- Zr5TiMo12O47Se (space group P1): r²SCAN+rVV10 cell volume V (Z = 1) 1028 Å³
- Hf₃Pt₃Ge₂C (space group I4̄m2): HSE06 hybrid DFT volume of the unit cell (Z = 2) 328.5 Å³
- PtAu₃ (space group R3̄m): EAM (force field) cell volume (hexagonal axes, Z = 3) 198.1 Å³
- K3EuSi2O7 (space group P63/mmc): r2SCAN meta-GGA unit-cell volume (26 atoms) 420.4 Å³
- Pt₅InSi (space group P4/mmm): r2SCAN meta-GGA unit cell volume (Z = 1) 111.2 Å³
- CaAg₂InS₄ (space group I4̄2m): HSE06 hybrid DFT unit-cell volume (Z = 2) 356.2 Å³, volume per atom 22.26 Å³
- 2H-gold: GGA-PBEsol volume of the unit cell 34.04 Å³, number of atoms in the cell 2, volume per atom 17.02 Å³
- Au2GaSn2Bi (space group P-4m2): PET-OMat-S (machine-learned potential) unit cell volume 153.5 Å³, number of formula units Z 1